Calculated properties

At the DFT (r2SCAN) level, zinc-blende BN shows a maximum phonon frequency at Γ with the non-analytical term correction of 1302 1/cm and a longitudinal-optical (LO) phonon frequency at the Brillouin zone center of 1302 1/cm. In the lab, it shows a zone-centre LO phonon of 162 meV (zincblende, approximate value, Raman spectroscopy).
According to BLYP, matlockite-type BiOCl (remark: it relaxed far from the starting structure) has a maximum phonon frequency at Γ with the non-analytical term correction of 494 1/cm.
At the DFT (PBE) level, Ta3N5 in Cmcm shows a maximum phonon frequency at Γ with the non-analytical term correction of 917 1/cm.